| crystal | space group | case | functional | result |
|---|---|---|---|---|
| Ni2AuSn2 | P3m1 | - | PBEsol | atomic volume 16.7 Å³ per atom |
| LaAlH6 | R-3m | holes | r2SCAN + spin-orbit coupling | Seebeck coefficient at 900 K and a carrier concentration of 1e+18 cm⁻³ 760 μV K⁻¹; Seebeck coefficient at 900 K and a carrier concentration of 1e+19 cm⁻³ 562 μV K⁻¹; Seebeck coefficient at 900 K and a carrier concentration of 1e+20 cm⁻³ 365 μV K⁻¹; Seebeck coefficient at 900 K and a carrier concentration of 1e+21 cm⁻³ 185 μV K⁻¹ |